At the PET-OMAD-S (machine-learned potential) level, Cu3TaSe3S (No. 160) shows a cell volume (hexagonal axes) of 513.7 Å³, a number of atoms in the cell of 24 and a volume per atom of 21.41 Å³.
At the r2SCAN level, NbIrSi2 (No. 26) shows a cell volume of 116.0 Å³ and a number of atoms in the cell of 8.
At the PBEsol level, LiSbSe2 (Cm) shows a cell volume of 183.7 Å³, a number of formula units Z of 2 and a volume per atom of 22.96 Å³.
According to rev-vdW-DF2, Ga3NSb2 (No. 71) has a cell volume of 240.7 Å³, a number of atoms in the cell of 12 and a volume per atom of 20.06 Å³.
According to r2SCAN, NbV2 (No. 194) has a cell volume of 180.8 Å³, a number of atoms in the cell of 12 and a volume per atom of 15.07 Å³.
According to PET-OMat-S (machine-learned potential), Hf2GeSi3N8 (No. 6) has a cell volume of 180.0 Å³ and a number of formula units Z of 1.
According to r2SCAN+rVV10, Bi4S3Te3 (C2/m) has a cell volume of 628.7 Å³ and a number of formula units Z of 2.
At the r2SCAN level, Ca2TaVO6 (No. 14) shows a cell volume (20 atoms) of 232.4 Å³ and a volume per atom of 11.62 Å³.